Simulation summary

| compound | space group | functional | result |
|---|---|---|---|
| C22H24N4O4Zn | P-1 | r2SCAN+rVV10 | electron m* (∥ a) 1.8 m_e |
| Al7Se10 (aluminum selenide) | R32 | r2SCAN+rVV10 | in-plane (ab) electron effective mass 1.5 m_e; m_e*[001] 0.41 m_e |